Computed values

Calculations on FeNi₄Al [C2/m, No. 12] with PBEsol yield a cell volume V of 130.8 Å³, a number of formula units Z of 2 and a volume per atom of 10.90 Å³.
Calculations on Na₂PdRh₂Se₆ [C2/m, No. 12] with r2SCAN yield a unit cell volume (Z = 2) of 490.6 Å³.
With WC, we obtain for Ga₂Al₂SbPAs₂ [Aem2, No. 39] a unit cell volume (32 atoms) of 757.2 Å³.
With r2SCAN, we obtain for Ba2H4P2O6(HPO3) [P1] a cell volume of 268.5 Å³ and a number of formula units Z of 1.
Calculations on InAlO₃ [Cm, No. 8] with PBE yield a cell volume of 231.8 Å³ and a number of atoms in the cell of 20.
Calculations on In₂Se₃S₂ [Cm, No. 8] with LDA yield a cell volume V of 343.3 Å³ and a number of atoms in the cell of 14.
Calculations on WMoSi₃C₅ [R3m, No. 160] with HSE06 yield a unit-cell volume (hexagonal axes, Z = 3) of 337.8 Å³.
With MACE-MPA-0 (machine-learned potential), we obtain for Zn₂GaMg [C2/m, No. 12] a conventional cell volume (Z = 2) of 140.1 Å³.
With SevenNet-0 (machine-learned potential), we obtain for Na₅ClBr₄ [I4/mmm, No. 139] a conventional cell volume of 532.2 Å³ and a number of formula units Z of 2.
Calculations on Ti₃O [P6₂22, No. 180] with r2SCAN yield a unit cell volume of 163.2 Å³ and a number of formula units Z of 3.
Calculations on NiAs-type BaO [P6₃/mmc, No. 194] with vdW-DF2 yield a unit cell volume (Z = 2) of 88.64 Å³.
With r2SCAN, we obtain for YZr₃Zn₈ [P3m1, No. 156] a conventional cell volume (Z = 1) of 206.3 Å³.